DFT results

According to r2SCAN, orthorhombic Y3Sc2Zn3 (space group #71) has an average interband ε₂ between 800 and 2500 nm of 25.
According to HSE06 with r2SCAN's spin-orbit shift, CH on GaS has a calculated Eg(GaS) of 3.30 eV and a calculated Eg(CH) of 4.32 eV.
At the HSE06+SOC level, free holes in monoclinic C5H6BiCl4N (space group #9) shows a S at carrier concentration 1e+18 cm⁻³ and T = 600 K of 683 μV K⁻¹, a S at carrier concentration 1e+19 cm⁻³ and T = 600 K of 485 μV K⁻¹, a S at carrier concentration 1e+20 cm⁻³ and T = 600 K of 290 μV K⁻¹ and a S at carrier concentration 1e+21 cm⁻³ and T = 600 K of 116 μV K⁻¹.
According to HSE06, monoclinic ordered ScBr1.5Cl0.5 (space group #12) has a calculated minimum direct energy gap of 0.89 eV.
According to r2SCAN, triclinic PtScF6 (space group #2) has a C24 of -17.1 GPa, a C25 of 7.5 GPa, a C26 of -4.6 GPa, a C34 of 6.2 GPa, a C35 of -5.3 GPa and a C36 of -5.5 GPa.
At the r2SCAN+rVV10 level, hexagonal Sc3Sb2Te (space group #194) shows an interband imaginary permittivity ε″ at 0.5 eV of 34, an interband imaginary permittivity ε″ at 0.75 eV of 21, an interband imaginary permittivity ε″ at 1 eV of 13, an interband imaginary permittivity ε″ at 1.25 eV of 10, an interband imaginary permittivity ε″ at 1.5 eV of 8.9 and an interband imaginary permittivity ε″ at 2 eV of 9.6.
At the r2SCAN level, orthorhombic Sr4Y2Cu4Fe2O15 (space group #69) shows an average spin moment per Cu atom including induced moments of 0.65 μB and an average spin moment per Fe atom including induced moments of 3.72 μB.
At the r2SCAN+rVV10 level, monoclinic RbSbS3 (space group #4) shows a magnetic moment per atom of 0.00 Bohr magnetons per atom.
According to r2SCAN, rhombohedral CaNi4P2 (space group #166) has an interband imaginary permittivity ε″ at 3 eV of 7.1 and an interband imaginary permittivity ε″ at 5 eV of 6.6.
At the PBEsol+DMFT level, tetragonal Mn3Co4Pb (space group #139) shows a max. long-lived d moment (PM state) of 3.601 μB and a largest instantaneous d-electron local moment of 3.739 μB.
At the HSE06+SOC level, holes in LiNO3 (space group R-3c) shows a maximum S²σ/τ at 300 K of 44 ×10¹⁰ W/(m K² s), a maximum S²σ/τ at 600 K of 55 ×10¹⁰ W/(m K² s) and a maximum S²σ/τ at 900 K of 57 ×10¹⁰ W/(m K² s).
According to r2SCAN+rVV10, orthorhombic Ba6P3O (space group #36) (at 300 kelvin) has an upper cut-off frequency enclosing 50% of the integrated spectral thermal conductivity κ(ω) for 100 nm grains of 30 cm⁻¹ and an upper cut-off frequency enclosing 90% of the integrated spectral thermal conductivity κ(ω) for 100 nm grains of 75 cm⁻¹.